According to r2SCAN, In₅N₂P₂Sb (space group No. 119) has a volume of 22.8 Å³ per atom.

According to r2SCAN, Ti₃Rh (space group No. 223) has a states at the Fermi level of 0.96 per eV per atom.

According to r2SCAN+rVV10, RbTlIn₂I₆ (space group No. 146) has an electrons per atom (filled shells, Rb 4p) of 6.0, a band centre from the valence band top (filled shells, Rb 4p) of -11.01 eV, an electrons per atom (filled shells, Tl 6s) of 2.0, a band centre from the valence band top (filled shells, Tl 6s) of -4.82 eV, an electrons per atom (filled shells, Tl 6p) of 0.8 and an electrons per atom (filled shells, In 5s) of 1.5.

At the r2SCAN level, a CaP₂(110) slab (space group No. 33) (remark: perhaps lowered by a distortion) shows a surface energy of 0.39 J/m².

At the r2SCAN with HSE06 band edges level, a zinc-for-copper substitution (ZnCu) in Cu₂O (space group No. 224) (remark: further charges may be stable) shows a transition level above valence band (+1/0) of 1.29 eV and a transition level below conduction band (+1/0) of 0.74 eV.

According to HSE06 with spin–orbit coupling, free carriers (electrons) in CaSeF₆ (space group No. 148) has a Seebeck coefficient at 600 K (doping 1e+18 per cm³) of -794 μV/K, a Seebeck coefficient at 600 K (doping 1e+19 per cm³) of -595 μV/K, a Seebeck coefficient at 600 K (doping 1e+20 per cm³) of -397 μV/K and a Seebeck coefficient at 600 K (doping 1e+21 per cm³) of -202 μV/K.

According to r2SCAN+rVV10, F-43m InAs(100) on F-43m AlSb(100), fit 2 has a shortest distance across of 2.50 Å.

At the r2SCAN+rVV10 level, Y₄Ni₃Bi₈ (space group No. 115) shows a computed band gap with spin-orbit coupling of 0.00 eV.

At the r2SCAN level, TlAlP₄O₁₂ (space group No. 12) shows a nearest neighbours (P–O) of 1.47 Å, a nearest neighbours (Al–O) of 1.86 Å and a nearest neighbours (Tl–O) of 2.81 Å.

At the HSE06 level, Zr₂N₂Po (space group No. 15) shows a computed least direct gap of 1.02 eV and a computed band gap with spin-orbit coupling of 0.55 eV.

According to PBEsol, LaSc2RhZn2 (space group I4mm) has a volume of 19.8 Å³ per atom.

At the r2SCAN+rVV10 level, the (120) surface of Mg5Sn3Si2P10 (space group I-4) shows a surface energy of 1.07 J/m².

At the r2SCAN+U level, K₂FeMo₂O₈·2H₂O (space group No. 2) shows an energy above hull of 0.0 meV/atom and a density of 3.21 g/cm³.

According to r2SCAN+U, BaInCrF₆ (space group No. 156) has a mean electron effective mass of 6.00 electron masses.

According to r2SCAN, Cu₂AgZn₂ (space group No. 127) has a mean Bader charge (Cu) of -0.18 e, a mean Bader charge (Ag) of -0.08 e and a mean Bader charge (Zn) of 0.22 e.

At the r2SCAN level, ScPdAuGa (space group No. 216) shows a wavelength (dip in reflectance) of 440 nm and a reflectance (dip in reflectance) of 32 %.

According to r2SCAN+rVV10 shifted to the HSE06 gap, Rb₅KCl₆ (space group No. 12) has a refractive index at long wavelengths of 1.54, an electronic permittivity of 2.38, a refractive index at 589 nm of 1.56, a birefringence at long wavelengths of 0.000, a birefringence at 589 nm of 0.000 and a Abbe number of 51.

According to HSE06, S on O's site in amorphous WO3 (mean over sites) (remark: this method failed its lab check; a learned potential made the glass; only 2 of 6 sites gave a value) has an effective correlation energy U (charge 0) of 2.13 eV.

At the r2SCAN level, Am2Ge (space group P-62m) shows a states at Fermi level with spin-orbit coupling of 1.06 per eV per atom.

At the r2SCAN level, Ti₆RhPd₅ (space group No. 71) (remark: metallic, and in good metals electrons carry most of the heat) shows a bulk over shear modulus of 2.70, a longitudinal sound speed of 5.54 km/s, a transverse sound speed of 2.76 km/s, a mean sound speed of 3.09 km/s, a Debye temperature of 371 K and a minimum lattice thermal conductivity of 1.0 W/(m K).

According to r2SCAN with independent particles and HSE06's gap, HgC12F23 (space group P-1) (gap: HSE06, wavelength: 589, thickness: 500) has a spread of the onset of absorption between polarisations of 0.85 eV, an absorption coefficient at 589 nm of 0.00 per μm, a limiting solar efficiency of a film 500 nm thick of 0.0 %, an electronic permittivity by independent particles of 2.25 and a Abbe number of 41.5.

According to r2SCAN+rVV10, RbNpPo₂ (space group No. 166) has a hole mass (in the ab plane) of 0.43 m_e and a hole mass (along c) of 6.6 m_e.

At the r2SCAN level, Y4AlN3 (space group P63/mmc) shows a states at the Fermi level per eV per atom of its element (Y 4d) of 0.35, a states at the Fermi level per eV per atom of its element (Al 3p) of 0.38 and a states at the Fermi level per eV per atom of its element (N 2p) of 0.025.

According to r2SCAN, CsRbCd₂As₂ (space group No. 164) has a lowest optical phonon at the zone centre (negative if imaginary) of 37.61 cm⁻¹.

According to r2SCAN, a neutral Ga vacancy (site 1 of 3) in Y2Pd3CuGa4 (space group P-4m2) (30-atom cell) has a mean outward shift of the defect site's first shell of neighbours of -0.313 Å and a largest shift of a host atom of 0.317 Å.

At the PBE0 level, SiO₂ (space group No. 119) shows a net magnetic moment of 0.00 μB per atom.

According to r2SCAN, Rb4Pa3UO12 (space group Im-3m) has a sizes of spin moments (with spin-orbit coupling, U) of 0.85 μB and a net spin moment (with spin-orbit coupling) of 0.94 μB per formula unit.

According to r2SCAN+rVV10, C₁₄H₆Br₄F₄I₂N₆ (space group No. 2) has a mean Bader basin volume (C) of 8.6 Å³, a mean Bader basin volume (H) of 4.2 Å³, a mean Bader basin volume (N) of 15.4 Å³, a mean Bader basin volume (I) of 42.1 Å³, a mean Bader basin volume (Br) of 34.7 Å³ and a mean Bader basin volume (F) of 15.1 Å³.

At the PBEsol level, the (100) surface of CoAl2TeO8 (space group Cmmm) (9.2 Å film) (remark: doubtful) shows a surface energy of 1.96 J/m².

According to r2SCAN, RbCu₂F₄ (space group No. 88) has a volume of 15.4 Å³ per atom.

At the r2SCAN+U level, Fe₃TiSb₂(PO₄)₆ (space group No. 1) shows a mean Bader charge (Fe) of 1.89 e, a mean Bader charge (Ti) of 2.52 e, a mean Bader charge (Sb) of 2.11 e, a mean Bader charge (P) of 3.89 e and a mean Bader charge (O) of -1.49 e.

According to r2SCAN, the (001) surface of Cu2HgGeSeS3 (space group Cm) has a surface energy of 0.35 J/m².